Computed values

Stillinger-Weber (force field) predicts that 10H-ZnS (P63mc) has a unit cell volume (Z = 10) of 395.0 Å³.
PBE+U gives CsK2Mn3F9 (P63/mmc) a unit cell volume (Z = 2) of 499.5 Å³ and a volume per atom of 16.65 Å³.
MACE-MPA-0 (machine-learned potential) gives hexagonal Al2 Cu1 Rh1 (P63mc, no. 186) a unit cell volume (8 atoms) of 116.4 Å³.
DFT (PBEsol) predicts that IrAgCu3 (Cm) (remark: doubtful: it relaxed to a cell whose proportions differ from the given one's by over 8%) has a unit cell volume of 131.1 Å³ and a number of atoms in the cell of 10.
r2SCAN meta-GGA gives trigonal Fe7 Ru2 Si9 (P-3m1, no. 164) a unit cell volume (Z = 1) of 192.8 Å³ and a volume per atom of 10.71 Å³.
r2SCAN+rVV10 gives rhombohedral tin diselenide (R-3m, no. 166) a unit cell volume (hexagonal axes, Z = 3) of 241.0 Å³.
r2SCAN meta-GGA gives hexagonal Co1 Zn1 Zr1 (P-62m, no. 189) (remark: doubtful: the cells may be in different spin or electronic states, so their differences needn't come from the stated change) a unit cell volume of 136.5 Å³, a number of formula units Z of 3 and a volume per atom of 15.16 Å³.
HSE06+D3 predicts that PtTiF7 (Ama2) has a unit cell volume of 997.2 Å³ and a number of formula units Z of 8.
SevenNet-l3i5 (machine-learned potential) predicts that monoclinic Al1 Bi3 Cd3 Ga2 Te3 (Cm, no. 8) has a unit cell volume of 839.8 Å³, a number of atoms in the cell of 24 and a volume per atom of 34.99 Å³.
B3LYP predicts that chalcopyrite silver indium sulfide has a unit cell volume (Z = 4) of 418.1 Å³ and a volume per atom of 26.13 Å³.
PET-OMAD-S (machine-learned potential) predicts that orthorhombic Ge1 O8 Ti3 (Pmmm, no. 47) has a unit cell volume (12 atoms) of 121.3 Å³.
r2SCAN meta-GGA gives rhombohedral Cu2 H8 Ra3 (R-3m, no. 166) a unit cell volume (hexagonal axes, 39 atoms) of 616.2 Å³.